* ordered Ga0.4Al0.6P (I-4m2): HSE06 calculated bandgap 2.30 eV
* W3MoTe2Se6 (P-6m2), calculated at 600 K: r2SCAN+rVV10 phonon frequency below which 50% of the heat is carried 67 cm⁻¹, phonon frequency below which 90% of the heat is carried 110 cm⁻¹
* Sc2FeAu (P4/mmm): r2SCAN interband imaginary permittivity ε″ at 3 eV 9.9, interband imaginary permittivity ε″ at 5 eV 8.0
* D022 TaAl3 (I4/mmm), (112) surface, ending in TaAl3 over TaAl3: r2SCAN out-of-plane displacement of outer tantalum atoms (positive away from the slab centre) -0.08 Å
* Zr2InZn (P4/mmm): r2SCAN calculated bandgap 0.00 eV
* C13H14N2O2 (P-1): r2SCAN+rVV10 E above hull 161 meV/atom, E_coh 4.97 eV atom⁻¹, ρ 1.39 g/cm3
* 3R-Lu2CCl2: r2SCAN + SOC (remark: The undoped crystal's own electrons and holes change the coefficient by 10 μV/K or more up to 10¹⁹ per cm³ at 900 K, and the second set's often at heavier doping and lower temperature too. Those values hang on the gap, and on giving electrons and holes the same relaxation time. r2SCAN usually makes a gap too narrow. HSE06 gives these bands a gap of 1.68 eV) relaxation-time-normalized electrical conductivity of the undoped crystal at 600 K 0.00035 ×10¹⁸ per Ω m s, relaxation-time-normalized electrical conductivity of the undoped crystal at 900 K 0.027 ×10¹⁸ per Ω m s
* Co2ZnSn4 (R-3m): r2SCAN compression modulus 96 GPa
* MnAu4 (Immm): r2SCAN average volume per atom 17.2 A^3/atom
* ScCu4Al (F-43m): r2SCAN (remark: metallic, and in good metals electrons carry most of the heat) Pugh's ratio B/G 2.02, longitudinal wave speed cL 5.82 km/s, transverse sound velocity 3.18 km/s, average acoustic velocity 3.54 km/s, Debye characteristic temperature 442 K, theoretical minimum κL 1.2 W m-1 K-1
* Ba2PtAu3 (Pmm2): r2SCAN (remark: metallic, and in good metals electrons carry most of the heat) Pugh's ratio B/G 3.18, longitudinal wave speed cL 2.77 km/s, transverse sound velocity 1.30 km/s, average acoustic velocity 1.47 km/s, Debye characteristic temperature 144 K, theoretical minimum κL 0.33 W m-1 K-1
* CaLa2Te4 (I-42d), holes: r2SCAN + SOC thermopower at 900 K for a doping level of 1e+18 cm⁻³ 648 μV/K, thermopower at 900 K for a doping level of 1e+19 cm⁻³ 452 μV/K, thermopower at 900 K for a doping level of 1e+20 cm⁻³ 263 μV/K, thermopower at 900 K for a doping level of 1e+21 cm⁻³ 108 μV/K
* AgZn2AlSe4 (I-42m), antisite Ag on the Zn sublattice, at the chemical potential limit most favorable to the defect: r2SCAN with HSE06 band edges E_f(q = -1, EF = E_VBM) 1.24 eV
* CaRuAl11 (C2/m): r2SCAN (remark: metallic, and in good metals electrons carry most of the heat) Pugh's ratio B/G 1.89, longitudinal wave speed cL 6.96 km/s, transverse sound velocity 3.88 km/s, average acoustic velocity 4.32 km/s, Debye characteristic temperature 502 K, theoretical minimum κL 1.2 W m-1 K-1
* VPd3 (Pm-3m): r2SCAN net magnetic moment μ 0.00 Bohr magnetons per atom
* MnPdPt2Ni2 (P2/m): r2SCAN D(E) averaged from about 0.4 eV below to about 0.4 eV above EF 0.934 states/eV per atom, maximum site-projected spin moment 3.931 Bohr magnetons
* Na3YbSi2O7 (P63/m): r2SCAN E above hull 9 meV/atom, E_coh 5.47 eV atom⁻¹, ρ 3.94 g/cm3, formation enthalpy with spin-orbit coupling -2.823 eV atom⁻¹
* RhIr3Ga4 (P4/mmm): r2SCAN Fermi-level density of states 0.34 per eV per atom
* C14H12O5S (P-1): r2SCAN+rVV10 calculated bandgap 3.22 eV
* αII-VO(PO4), calculated at 600 K: r2SCAN+rVV10 100 × F_cubic/F_harmonic at classical thermal displacements 19, percentage share of four-phonon interactions in the scattering of heat-conducting phonons 15, tunnelling contribution as a percentage of thermal conductivity 11
* Ba3HfSn2O9 (P-3m1), at 600 K: r2SCAN phonon thermal conductivity (κph) 3.7 W m-1 K-1, lattice thermal conductivity κ_pure of isotopically pure material 3.7 W m-1 K-1, lattice thermal conductivity at a grain size of 100 nm 3.0 W m-1 K-1, lattice heat diffusivity 1.3 mm²/s, volumetric specific heat at constant volume 2.75 MJ/(m³ K), specific-heat-weighted anharmonic phonon linewidth in percent of frequency 4.5
* C8H19AlCl2N2 (P21): r2SCAN+rVV10 shear modulus G 5.0 GPa, E-modulus 12.6 GPa, Poisson's ratio (μ) 0.27, ρ 1.34 g/cm3, bulk modulus B 9.0 GPa, universal anisotropy index A^U 1.2
* Si7C (Cm): GFN1-xTB (tight binding) D(E) averaged from about 0.4 eV below to about 0.4 eV above EF 0.134 states/eV per atom
* Cd4P7Te (P1), two dopants in close proximity: PET-OMat-S (machine-learned potential) E_int of the pair (< 0 for attraction) -0.683 eV
* Ca2SnO4 (Pbam), Li substituting for Ca, at the chemical potential limit most favorable to the defect: r2SCAN with HSE06 band edges E_f(q = +2, EF = E_VBM) 0.36 eV, E_f(q = 0, EF = E_VBM) 1.88 eV, E_f(q = -1, EF = E_VBM) 3.13 eV
* BaFe4Sb2O12 (I4/m): r2SCAN+U occupation n_5p per Sb atom 1.0, VBM-referenced center of mass of the occupied Sb 5p partial DOS -4.75 eV, occupation n_2p per O atom 5.2, VBM-referenced center of mass of the occupied O 2p partial DOS -2.66 eV
* HfSn2GeO8 (Cmm2): PBEsol compression modulus 207 GPa
* PtNi3 (R-3m), +4.5% shear strain between [1-100] and [0001]: MEAM (force field) (remark: without LO-TO splitting) ω_max(Γ) 288 cm⁻¹
* Cu2V6O15 (P-1): r2SCAN+U shortest V–O bond length 1.63 Å, shortest Cu–O bond length 1.83 Å
* Ti2Ir3In (P4/mmm): r2SCAN small-sphere absorption in water over the 400–700 nm range 10 μm²/μm³, small-sphere absorption in water over the 700–1350 nm range 3.6 μm²/μm³
* ScGeMoO6 (P42nm): r2SCAN+U first-order pressure coefficient of the electronic gap 2.4 meV/GPa, calculated dE_g/d ln V -0.57 eV, calculated V(∂Eg^dir/∂V) -0.52 eV, d(log moment)/d(log volume) 0.46, bulk modulus B 232 GPa
* YMgScS4 (Imma): r2SCAN electric field gradient Vzz at Sc -0.73 ×10²¹ V/m², ηQ(Sc) 0.47, size of the Sc NMR quadrupolar coupling CQ 3.87 MHz, maximum scandium nuclear quadrupole resonance (NQR) frequency 0.811 MHz